Computed values

We ran PBEsol+DMFT on a thin (100)-oriented layer of WRh2Cu (~8 Å thick ({110} of the parent tetragonal lattice), outermost Cu replaced by Ni) and found that its electronic heat capacity coefficient γ is 12.304 mJ/(mol K²).
We ran PBEsol+DMFT on HfNbSnS6 in P312, trigonal and found that its electronic heat capacity coefficient γ is 5.220 mJ/(mol K²).
We ran PBEsol+DMFT on a thin (111)-oriented layer of TaRh3 (t ≈ 11 Å, outermost Rh atoms replaced with Co) and found that its electronic heat capacity coefficient γ is 23.352 mJ/(mol K²).
When SrCo2GeN in Cmcm, orthorhombic is calculated with PBEsol+DMFT, the electronic heat capacity coefficient γ is 8.935 mJ/(mol K²).
We ran PBEsol+DMFT on NiAl2 in P-3m1 and found that its electronic heat capacity coefficient γ is 3.027 mJ/(mol K²).
We ran PBEsol+DMFT on BaNi2Cd in R-3m, rhombohedral and found that its electronic heat capacity coefficient γ is 8.028 mJ/(mol K²).
When VIrGa in P-62m, hexagonal is calculated with PBEsol+DMFT, the electronic heat capacity coefficient γ is 5.121 mJ/(mol K²).
When Pt3Co2 in Cmmm is calculated with PBEsol+DMFT, the electronic heat capacity coefficient γ is 77.20 mJ/(mol K²).
We ran PBEsol+DMFT on WIrNi4 in F-43m, cubic and found that its electronic heat capacity coefficient γ is 24.978 mJ/(mol K²).
We ran PBEsol+DMFT on Nb3MoCo2 in Fmm2 and found that its electronic heat capacity coefficient γ is 14.028 mJ/(mol K²).
We ran PBEsol+DMFT on LaMo2Si2C in P4/mmm, tetragonal (uniaxial [110] strain of +0.8%) and found that its electronic heat capacity coefficient γ is 8.052 mJ/(mol K²).
When Ti2Co3Ni2Al3 in P4mm, tetragonal (uniaxial [100] strain of +4.5%, laterally clamped) is calculated with PBEsol+DMFT, the electronic heat capacity coefficient γ is 25.98 mJ/(mol K²).